Calculated properties

Q: What does r2SCAN with HSE06 band edges give for $\mathrm{Vac_{N}}$ in α-Ge$_3$N$_4$ (6c site (0.0, 0.68, 0.04)) (remark: further charges may be stable)?
A: The emission bandwidth at 300 K for electron capture by a center of charge +1 is 0.55 eV.